DFT results

DFT (r2SCAN) gives BaCdO2 [Pnma, no. 62] a lattice thermal conductivity in its best direction at 300 K by the Boltzmann equation in r2SCAN of 4.01 W/(m K) and a rise in the lattice thermal conductivity in r2SCAN at 300 K with one isotope of each element of 0.6 %.
DFT (r2SCAN) gives CsRbHf6O13 [Cm, no. 8] (temperature: 300) a lattice thermal conductivity in its best direction at 300 K by the Boltzmann equation in r2SCAN of 6.06 W/(m K), a mean lattice thermal conductivity with one isotope of each element at 300 K by the Boltzmann equation in r2SCAN of 4.11 W/(m K), a share of the heat-carrying phonons' scattering that is by four-phonon collisions at 300 K by the Boltzmann equation in r2SCAN of 6.1 %, a free path beyond which half of the heat is carried at 300 K by the Boltzmann equation in r2SCAN of 30.3 nm, a lattice thermal conductivity along a at 300 K by the Boltzmann equation in r2SCAN of 2.37 W/(m K) and a lattice thermal conductivity along b at 300 K by the Boltzmann equation in r2SCAN of 6.06 W/(m K).
r²SCAN+rVV10 predicts that SrAl2Te4 [I422, no. 97] (temperature: 300) has a lattice thermal conductivity in its best direction at 300 K by the Boltzmann equation in r2SCAN of 2.95 W/(m K), a mean lattice thermal conductivity with one isotope of each element at 300 K by the Boltzmann equation in r2SCAN of 1.70 W/(m K), a share of the heat-carrying phonons' scattering that is by four-phonon collisions at 300 K by the Boltzmann equation in r2SCAN of 13.0 %, a free path beyond which half of the heat is carried at 300 K by the Boltzmann equation in r2SCAN of 13.8 nm, a lattice thermal conductivity along a at 300 K by the Boltzmann equation in r2SCAN of 1.04 W/(m K) and a lattice thermal conductivity along b at 300 K by the Boltzmann equation in r2SCAN of 1.04 W/(m K).
r²SCAN+rVV10 predicts that chalcopyrite AgGaS2 [I-42d] (temperature: 300) has a lattice thermal conductivity in its best direction at 300 K by the Boltzmann equation in r2SCAN of 1.02 W/(m K), a mean lattice thermal conductivity with one isotope of each element at 300 K by the Boltzmann equation in r2SCAN of 0.97 W/(m K), a share of the heat-carrying phonons' scattering that is by four-phonon collisions at 300 K by the Boltzmann equation in r2SCAN of 34.0 %, a free path beyond which half of the heat is carried at 300 K by the Boltzmann equation in r2SCAN of 6.4 nm, a lattice thermal conductivity along a at 300 K by the Boltzmann equation in r2SCAN of 1.02 W/(m K) and a lattice thermal conductivity along b at 300 K by the Boltzmann equation in r2SCAN of 1.02 W/(m K). When it is measured, the thermal conductivity is 1.5 W/(m K) (in the basal plane, 293 K).
DFT (r2SCAN) predicts that silicon disulfide (SiS2) [I4_122, no. 98] (temperature: 300) has a lattice thermal conductivity in its best direction at 300 K by the Boltzmann equation in r2SCAN of 5.92 W/(m K), a mean lattice thermal conductivity with one isotope of each element at 300 K by the Boltzmann equation in r2SCAN of 3.02 W/(m K), a share of the heat-carrying phonons' scattering that is by four-phonon collisions at 300 K by the Boltzmann equation in r2SCAN of 15.0 %, a free path beyond which half of the heat is carried at 300 K by the Boltzmann equation in r2SCAN of 22.0 nm, a lattice thermal conductivity along a at 300 K by the Boltzmann equation in r2SCAN of 1.52 W/(m K) and a lattice thermal conductivity along b at 300 K by the Boltzmann equation in r2SCAN of 1.52 W/(m K).
DFT (r2SCAN) predicts that CdAl4As4S [R3m] has a lattice thermal conductivity in its best direction at 300 K by the Boltzmann equation in r2SCAN of 25.44 W/(m K).
DFT (r2SCAN) predicts that Al2PON3 [P21/m] (temperature: 300, grain: 20) has a lattice thermal conductivity in its best direction at 300 K by the Boltzmann equation in r2SCAN of 132.91 W/(m K), a mean lattice thermal conductivity with one isotope of each element at 300 K by the Boltzmann equation in r2SCAN of 80.57 W/(m K), a share of the heat-carrying phonons' scattering that is by four-phonon collisions at 300 K by the Boltzmann equation in r2SCAN of 3.1 %, a free path beyond which half of the heat is carried at 300 K by the Boltzmann equation in r2SCAN of 121.1 nm, a lattice thermal conductivity along a at 300 K by the Boltzmann equation in r2SCAN of 54.16 W/(m K) and a lattice thermal conductivity along b at 300 K by the Boltzmann equation in r2SCAN of 132.91 W/(m K).
r²SCAN+rVV10 gives digallium pentatelluride (Ga2Te5) [I4/m, no. 87] (temperature: 300) a lattice thermal conductivity in its best direction at 300 K by the Boltzmann equation in r2SCAN of 4.22 W/(m K), a mean lattice thermal conductivity with one isotope of each element at 300 K by the Boltzmann equation in r2SCAN of 3.15 W/(m K), a share of the heat-carrying phonons' scattering that is by four-phonon collisions at 300 K by the Boltzmann equation in r2SCAN of 7.7 %, a free path beyond which half of the heat is carried at 300 K by the Boltzmann equation in r2SCAN of 55.0 nm, a lattice thermal conductivity along a at 300 K by the Boltzmann equation in r2SCAN of 2.53 W/(m K) and a lattice thermal conductivity along b at 300 K by the Boltzmann equation in r2SCAN of 2.53 W/(m K).
DFT (r2SCAN) predicts that Ruddlesden-Popper Ba2ZrO4 has a lattice thermal conductivity in its best direction at 300 K by the Boltzmann equation in r2SCAN of 3.95 W/(m K).
DFT (r2SCAN) predicts that Rb2B2Se7 [C2/c, no. 15] has a lattice thermal conductivity in its best direction at 300 K by the Boltzmann equation in r2SCAN of 1.02 W/(m K).
DFT (r2SCAN) predicts that stannite Cu2ZnSiTe4 [I-42m, no. 121] has a lattice thermal conductivity in its best direction at 300 K by the Boltzmann equation in r2SCAN of 9.20 W/(m K) and a rise in the lattice thermal conductivity in r2SCAN at 300 K with one isotope of each element of 2.6 %.
DFT (r2SCAN) gives Na2TaNbO4 [Pm, no. 6] a lattice thermal conductivity in its best direction at 300 K by the Boltzmann equation in r2SCAN of 22.26 W/(m K).
DFT (r2SCAN) gives Ba2ZnO3 [C2/c, no. 15] a lattice thermal conductivity in its best direction at 300 K by the Boltzmann equation in r2SCAN of 2.20 W/(m K).
r²SCAN+rVV10 gives KScS2 [R-3m, no. 166] (temperature: 300, grain: 20) a lattice thermal conductivity in its best direction at 300 K by the Boltzmann equation in r2SCAN of 7.86 W/(m K), a mean lattice thermal conductivity with one isotope of each element at 300 K by the Boltzmann equation in r2SCAN of 6.92 W/(m K), a share of the heat-carrying phonons' scattering that is by four-phonon collisions at 300 K by the Boltzmann equation in r2SCAN of 8.2 %, a free path beyond which half of the heat is carried at 300 K by the Boltzmann equation in r2SCAN of 14.5 nm, a lattice thermal conductivity along a at 300 K by the Boltzmann equation in r2SCAN of 7.86 W/(m K) and a lattice thermal conductivity along b at 300 K by the Boltzmann equation in r2SCAN of 7.86 W/(m K).
DFT (r2SCAN) predicts that Ra3La(BO3)3 [R-3, no. 148] (temperature: 300) has a lattice thermal conductivity in its best direction at 300 K by the Boltzmann equation in r2SCAN of 1.02 W/(m K), a mean lattice thermal conductivity with one isotope of each element at 300 K by the Boltzmann equation in r2SCAN of 0.95 W/(m K), a share of the heat-carrying phonons' scattering that is by four-phonon collisions at 300 K by the Boltzmann equation in r2SCAN of 14.1 %, a free path beyond which half of the heat is carried at 300 K by the Boltzmann equation in r2SCAN of 14.5 nm, a lattice thermal conductivity along a at 300 K by the Boltzmann equation in r2SCAN of 0.90 W/(m K) and a lattice thermal conductivity along b at 300 K by the Boltzmann equation in r2SCAN of 0.90 W/(m K).